Simulation summary

Crystal; Space group; Functional; Net magnetic moment [μB per formula unit]
Co5Pd; No. 164; LAK; 9.83
NaCaYCdF8; No. 119; DFT-r2SCAN; 0.00